First-principles data

- Au2ZnGeTe4 (I-4): PET-OMAD-S (machine-learned potential) unit cell volume (Z = 2) 471.6 Å³
- Sn2GeC (P-4m2): DFT (PBE) unit cell volume 90.06 Å³, number of formula units Z 1, volume per atom 22.52 Å³
- Hg5S3Se2 (Cm): vdW-DF-C09 unit cell volume 551.2 Å³, number of formula units Z 2, volume per atom 27.56 Å³
- PdCu4Sb (F-43m): OFR2 unit cell volume (24 atoms) 326.7 Å³
- In2Ga3As4Sb (Cm): DFT (PBEsol) unit cell volume 517.8 Å³, number of formula units Z 2
- ordered W0.375Mo0.625 (P2/m): DFT (PBE) unit cell volume (8 atoms) 127.4 Å³
- CSi7 (Pmm2): DFT-LDA unit cell volume (Z = 1) 135.4 Å³
- Sr4Al2PN (Amm2): MACE-MPA-0 (machine-learned potential) unit cell volume 463.3 Å³, number of atoms in the cell 16
- trinickel carbide (P6322): DFT (PBE) unit cell volume 78.92 Å³, number of atoms in the cell 8
- BaB2O3F2 (P31m): r²SCAN+rVV10 unit cell volume (8 atoms) 85.52 Å³
- V2Co (I4/mcm): PET-OMat-S (machine-learned potential) unit cell volume (Z = 4) 152.1 Å³
- La3V2N6 (I4/mmm): DFT (r2SCAN) unit cell volume (Z = 2) 304.3 Å³